Computed values

crystal	system	functional	remark	E_ZPL (hole capture, initial charge 0) [eV]	Franck-Condon shift dFC for capture of a hole by a center of charge 0 [eV]	average vibrational quantum for hole capture by a center of charge 0 [meV]	lower limit on the Huang–Rhys factor for hole capture by a center of charge 0	classical hole capture barrier (q = 0) [eV]	PL peak position for radiative hole capture by the 0 charge state [eV]
T2-MgAl2C2	substitutional Sc on the Mg site (Sc_Mg)	r²SCAN with HSE06 band edges	further charges may be stable	1.84	0.31	74	4.2	1.84	1.52